{"formula": "MgScCu2", "sg": "No. 123", "xc": "GGA-PBEsol", "DOS within ~0.2 eV of E_F [states/eV per atom]": 0.557, "mean carrier speed at the Fermi energy [10⁵ m/s]": 5.617, "arithmetic mean of the Voigt and Reuss shear moduli [GPa]": 39.68, "Young's modulus E in the Hill approximation [GPa]": 102.2, "C11 [GPa]": 108.6, "C12 [GPa]": 66.66}
{"formula": "RbLi2SbS4", "sg": "No. 121", "xc": "r2SCAN+rVV10", "energy separation ΔE to the next valence band [eV]": 0.00}